Calculated properties

With PET-MAD-S 1.6 (machine-learned potential), we obtain for In3 Ir1 Pd1 Ti3 (P-6, No. 174) a unit cell volume of 143.1 Å³, a number of formula units Z of 1 and a volume per atom of 17.89 Å³. Calculations on Ag3 Cu3 Sn2 (Pm, No. 6) with PET-OMat-S (machine-learned potential) yield a volume of the unit cell of 136.3 Å³, a number of formula units Z of 1 and a volume per atom of 17.04 Å³. Calculations on thiospinel CuTi2S4 with r2SCAN yield a conventional cell volume (56 atoms) of 992.8 Å³ and a volume per atom of 17.73 Å³. Calculations on LiB (R-3m) with r2SCAN yield a unit cell volume (hexagonal axes) of 322.2 Å³, a number of atoms in the cell of 36 and a volume per atom of 8.950 Å³. With r2SCAN+rVV10, we obtain for ZrRuF8 (P2/m) a cell volume of 1043 Å³ and a number of atoms in the cell of 80. Calculations on Al1 H3 O6 W1 (P63, No. 173) with r2SCAN+rVV10 yield a cell volume of 221.8 Å³ and a number of formula units Z of 2. With WC, we obtain for γ-molybdenum monocarbide (P-6m2, No. 187) a conventional cell volume of 20.43 Å³ and a number of atoms in the cell of 2. Calculations on As3 Ga4 Sb1 (P-43m, No. 215) with r2SCAN+rVV10 yield a volume of the unit cell of 191.8 Å³, a number of formula units Z of 1 and a volume per atom of 23.98 Å³. Calculations on Al1 N4 Sc1 Y2 (I4/mmm, No. 139) with PBEsol yield a conventional cell volume of 197.7 Å³ and a number of atoms in the cell of 16. With r2SCAN+rVV10, we obtain for Mo1 S6 V2 (P63/mmc, No. 194) a unit cell volume (18 atoms) of 318.6 Å³. With r2SCAN, we obtain for Cu7 In1 O4 (C2/m, No. 12) a unit cell volume (24 atoms) of 339.4 Å³. Calculations on Ag1 F8 H4 Li3 (R-3m, No. 166) with SevenNet-l3i5 (machine-learned potential) yield a unit-cell volume (hexagonal axes, Z = 3) of 500.4 Å³. With r2SCAN+rVV10, we obtain for Bi8 In1 Se12 (P-3m1, No. 164) a cell volume V of 629.8 Å³ and a number of formula units Z of 1. With PBE+D3, we obtain for C1 O8 Si3 (C2, No. 5) a unit cell volume (24 atoms) of 276.7 Å³ and a volume per atom of 11.53 Å³. With r2SCAN+rVV10, we obtain for Ni5 Ti1 (Cmmm, No. 65) a conventional cell volume of 131.6 Å³, a number of formula units Z of 2 and a volume per atom of 10.96 Å³. With PBEsol, we obtain for NaO2 (Pa-3) a volume of the conventional unit cell (Z = 4) of 161.2 Å³. Calculations on ZnCdSSe (R3m) with LDA yield a volume of the conventional unit cell (hexagonal axes) of 271.1 Å³ and a number of formula units Z of 3. Calculations on Al1 Cu3 Pt1 (R3m, No. 160) with PET-OMat-S (machine-learned potential) yield a cell volume V (hexagonal axes, Z = 3) of 200.5 Å³ and a volume per atom of 13.37 Å³. With SevenNet-l3i5 (machine-learned potential), we obtain for D022 titanium trialuminide (I4/mmm, No. 139) a unit cell volume (8 atoms) of 127.2 Å³ and a volume per atom of 15.90 Å³. With PET-OMAD-S (machine-learned potential), we obtain for Si1 V1 Zr1 (P4/nmm, No. 129) a unit cell volume (6 atoms) of 95.56 Å³ and a volume per atom of 15.93 Å³. Calculations on Dy1 P2 Pd4 (P42/mnm, No. 136) with r2SCAN yield a cell volume V (Z = 2) of 222.6 Å³. With HSE06, we obtain for Br6 Cd1 Cs1 Ga1 (P312, No. 149) a unit-cell volume (9 atoms) of 344.0 Å³ and a volume per atom of 38.23 Å³. With HSE12s, we obtain for C2 Sc1 (C2/c, No. 15) a unit cell volume of 138.1 Å³, a number of formula units Z of 4 and a volume per atom of 11.50 Å³. Calculations on Sn2ZnO3 (P4mm) with LDA yield a unit cell volume of 190.8 Å³ and a number of formula units Z of 2. With r2SCAN, we obtain for Rh (Fm-3m) a unit cell volume of 55.04 Å³ and a number of atoms in the cell of 4. Calculations on uranyl selenate (UO2(SeO4)) (P21/c, No. 14) with r2SCAN yield a conventional cell volume (32 atoms) of 503.0 Å³ and a volume per atom of 15.72 Å³. Calculations on Ag2 Al1 Ga1 S4 (C2/m, No. 12) with r2SCAN yield a unit cell volume of 319.5 Å³ and a number of formula units Z of 2. With LDA, we obtain for Al1 As1 Ga1 Sb1 (P3m1, No. 156) a conventional cell volume of 101.0 Å³ and a number of formula units Z of 1. Calculations on Al4 Pb4 Sc3 Y1 (Cm, No. 8) with HSE06 yield a cell volume of 550.9 Å³ and a number of formula units Z of 2. With r2SCAN, we obtain for PdCl2 (C2/m) a cell volume (6 atoms) of 148.4 Å³. With PBEsol, we obtain for La3 O1 P1 S2 (C2/m, No. 12) a unit cell volume of 734.1 Å³, a number of formula units Z of 4 and a volume per atom of 26.22 Å³. Calculations on BiSbSe2Cl2 (Pm) with HSE06+D3(BJ) yield a unit cell volume (Z = 1) of 167.2 Å³.